Calculated properties

## monoclinic ClInS4Sb2 (space group C2/m), In vacancy defect (v_In)
r2SCAN+rVV10 with HSE06 band edges results
remark: further charges may be stable
emission width at 300 K (electron capture at charge +2): 0.47 eV

## monoclinic HfO2, C substituting for Hf (C_Hf)
r2SCAN with HSE06 band edges results
emission width at 300 K (hole capture at charge -2): 1.00 eV

## anatase (O2Ti), K interstitial (K_i)
DD-RSH-CAM results
emission width at 300 K (hole capture at charge 0): 0.73 eV

## triclinic O8P2SnSrZn (space group P-1), La substituting for Sr (La_Sr)
r2SCAN with HSE06 band edges results
emission width at 300 K (hole capture at charge 0): 0.72 eV

## alpha-GeSe (space group Pnma), Ga substituting for Ge (Ga_Ge)
r2SCAN+rVV10 with HSE06 band edges results
emission width at 300 K (electron capture at charge 0): 0.31 eV

## chalcopyrite CdP2Si, Cd vacancy defect (v_Cd)
HSE06 results
remark: further charges may be stable
emission width at 300 K (electron capture at charge -1): 0.31 eV

## YAl7N8 (space group Cm), Al on N's site, site 2a at 0.7 0 0.01
r2SCAN with HSE06 band edges results
emission width at 300 K (hole capture at charge 0): 0.51 eV

## rhombohedral CN2OSr2 (space group R-3m), Sr vacancy defect (v_Sr)
r2SCAN with HSE06 band edges results
emission width at 300 K (electron capture at charge -1): 0.56 eV

## orthorhombic O5Se2Zn (space group Pbcn), O vacancy defect (v_O), 8d: 0.2, 0.21, 0.16
r2SCAN with HSE06 band edges results
remark: further charges may be stable
emission width at 300 K (electron capture at charge +1): 0.57 eV

## monoclinic BNa3P2 (space group P2_1/c), P vacancy defect (v_P), on the 4e position, fractional coordinates 0.45, 0.06, 0.73
r2SCAN with HSE06 band edges results
remark: further charges may be stable
emission width at 300 K (hole capture at charge 0): 0.42 eV

## monoclinic S3Sc2 (space group C2/m), Mn substituting for Sc (Mn_Sc), Wyckoff position 2a (0, 0, 0)
r2SCAN with HSE06 band edges results
emission width at 300 K (hole capture at charge -1): 0.43 eV

## hexagonal La2O3 (space group P-3m1), Fe on La's site
r2SCAN with HSE06 band edges results
remark: further charges may be stable
emission width at 300 K (hole capture at charge -1): 0.71 eV

## Zr(PO4)F (space group C2/c), Ta on Zr's site
r2SCAN with HSE06 band edges results
emission width at 300 K (hole capture at charge 0): 0.85 eV

## monoclinic double perovskite InNbO6Sr2, Sr antisite on the In site (Sr_In)
r2SCAN with HSE06 band edges results
remark: further charges may be stable
emission width at 300 K (electron capture at charge 0): 0.76 eV

## Sn(PF6)F (space group P1), S on F's site, site 1a at 0.03 0.95 0.43
r2SCAN+rVV10 with HSE06 band edges results
remark: further charges may be stable
emission width at 300 K (electron capture at charge 0): 0.77 eV

## Mg2ZnSeS2 (space group Cmc21), S vacancy
r2SCAN with HSE06 band edges results
emission width at 300 K (hole capture at charge +1): 0.60 eV

## PNF2 (space group Cmc21), interstitial F
r2SCAN+rVV10 with HSE06 band edges results
emission width at 300 K (electron capture at charge 0): 0.90 eV

## tetragonal Ba4In2Se5Te2 (space group P4/mbm), Ni substituting for In (Ni_In)
r2SCAN+rVV10 with HSE06 band edges results
emission width at 300 K (electron capture at charge 0): 0.35 eV

## orthorhombic Nb2Pd3Se8 (space group Pbam), F substituting for Se (F_Se), Wyckoff site 4h, x = 0.07, y = 0.38, z = 0.5
r2SCAN with HSE06 band edges results
emission width at 300 K (hole capture at charge 0): 0.19 eV

## tetragonal BeCd3Te4 (space group I-42m), Te self-interstitial (Te_i)
r2SCAN+rVV10 with HSE06 band edges results
emission width at 300 K (electron capture at charge +1): 0.24 eV

## orthorhombic CdMg2S3 (space group Fdd2), N substituting for S (N_S), Wyckoff 16b, (x, y, z) = (0.0, 0.25, 0.37)
r2SCAN with HSE06 band edges results
emission width at 300 K (electron capture at charge 0): 0.49 eV

## wurtzite-kesterite Cu2S4SiZn, Co substituting for Zn (Co_Zn)
r2SCAN with HSE06 band edges results
remark: Its formation energy is below zero at every Fermi level, so either the crystal takes up this defect in bulk, or a competing phase that would limit it isn't listed
emission width at 300 K (hole capture at charge -1): 0.25 eV

## L21 Fe2SiTi, Ti vacancy defect (v_Ti)
r2SCAN with HSE06 band edges results
emission width at 300 K (hole capture at charge -4): 0.29 eV

## CsNaTe (space group P4/nmm), Fe on Na's site
r2SCAN+rVV10 with HSE06 band edges results
emission width at 300 K (hole capture at charge 0): 0.32 eV

## monoclinic O6Se2Sn (space group P2_1/c), N substituting for O (N_O), on the 4e position, fractional coordinates 0.35, 0.65, 0.58
r2SCAN with HSE06 band edges results
emission width at 300 K (electron capture at charge 0): 0.67 eV

## orthorhombic InScTe3 (space group Cmc2_1), F substituting for Te (F_Te), Wyckoff position 4a (0, 0.4, 0.69)
r2SCAN+rVV10 with HSE06 band edges results
emission width at 300 K (electron capture at charge 0): 0.33 eV

## monoclinic Al2Ca3P4 (space group C2/c), P vacancy defect (v_P), on the 8f position with (x, y, z) = (0.16, 0.09, 0.94)
r2SCAN with HSE06 band edges results
emission width at 300 K (hole capture at charge 0): 0.36 eV

## GaAlO3 (space group R32), O vacancy, site 9e at 0.71 0 0.5
r2SCAN with HSE06 band edges results
emission width at 300 K (electron capture at charge +1): 0.80 eV

## cubic C (space group Fd-3m), Li interstitial (Li_i)
HSE06 results
remark: further charges may be stable
emission width at 300 K (hole capture at charge 0): 0.81 eV

## beta-O2Te (space group Pbca), Sn substituting for Te (Sn_Te)
r2SCAN+rVV10 with HSE06 band edges results
remark: further charges may be stable
emission width at 300 K (hole capture at charge -2): 0.60 eV

## double perovskite Cl6Cs2ErNa, O substituting for Cl (O_Cl)
r2SCAN+rVV10 with HSE06 band edges results
emission width at 300 K (electron capture at charge 0): 0.69 eV

## monoclinic As2Se3, Ni interstitial (Ni_i)
DD-RSH-CAM results
remark: further charges may be stable
emission width at 300 K (hole capture at charge +1): 0.23 eV